[DFT-PBEsol] TaAu5 in Cmmm: conventional cell volume (12 atoms) = 205.4 Å³
[DFT (r2SCAN)] Ba2Pt2Al in C2/c: conventional cell volume = 524.0 Å³, number of atoms in the cell = 20
[DFT (r2SCAN)] FrNp2O6 in P-1: conventional cell volume = 352.6 Å³, number of formula units Z = 2
[DFT (r2SCAN)] NaHg2IO6 in R-3: conventional cell volume (hexagonal axes, Z = 3) = 391.5 Å³
[DFT-PBE] LaOs3B2 in P6/mmm: conventional cell volume = 83.82 Å³, number of formula units Z = 1, volume per atom = 13.97 Å³
[PET-OMat-S (machine-learned potential)] PuP in Fm-3m: conventional cell volume = 180.8 Å³, number of atoms in the cell = 8, volume per atom = 22.60 Å³
[DFT (r2SCAN)] YB2C3 in Cmmm: conventional cell volume (24 atoms) = 244.6 Å³
[DFT-PBEsol] In2B4P3Sb3 in P3m1: conventional cell volume (12 atoms) = 221.6 Å³
[DFT (r2SCAN)] Ca4Bi2O in I4/mmm: conventional cell volume (14 atoms) = 369.6 Å³
[DFT-PBEsol] AuGaS2 in I-42d (remark: doubtful): conventional cell volume = 331.6 Å³, number of atoms in the cell = 16, volume per atom = 20.73 Å³
[DFT-PBEsol] MgY2NiAg in Cmmm: conventional cell volume = 429.4 Å³, number of atoms in the cell = 20
[vdW-DF3-opt2] SnSe (tin(II) selenide) in I4/m: conventional cell volume (Z = 8) = 509.8 Å³, volume per atom = 31.86 Å³
[r2SCAN+rVV10] Ag2HgSnTe3S in Cm: conventional cell volume = 489.9 Å³, number of formula units Z = 2
[revTPSS] B19 TiPt in Pmma: conventional cell volume (Z = 2) = 60.72 Å³
[EAM (force field)] Cu4Ag2Al9 in C2: conventional cell volume (Z = 2) = 466.4 Å³
[DFT (r2SCAN)] MnSeO4 (manganese(II) selenate) in Cmcm: conventional cell volume (24 atoms) = 314.2 Å³
[DFT (r2SCAN)] La2NiAs2 in P6_3/mmc: conventional cell volume (10 atoms) = 240.6 Å³
[Stillinger-Weber (force field)] Hg2Zn2S3Se in P3m1: conventional cell volume = 186.1 Å³, number of formula units Z = 1
[PET-OMat-S (machine-learned potential)] cubic Laves phase SrPd2 in Fd-3m: conventional cell volume (Z = 8) = 499.8 Å³, volume per atom = 20.82 Å³
[hybrid DFT (HSE06)] Ir2CoNi in C2/m: conventional cell volume = 105.3 Å³, number of atoms in the cell = 8, volume per atom = 13.16 Å³
[SCAN] 4H-germanium carbide: conventional cell volume (Z = 4) = 95.67 Å³
[LAK] cubic Y2O3 in Ia-3: conventional cell volume = 1225 Å³, number of atoms in the cell = 80
[DFT (r2SCAN)] Na2UO4 (sodium monouranate) in Cmmm: conventional cell volume (Z = 2) = 226.1 Å³
[DFT-PBEsol] LiNbSO in C2/m: conventional cell volume = 413.6 Å³, number of atoms in the cell = 32, volume per atom = 12.92 Å³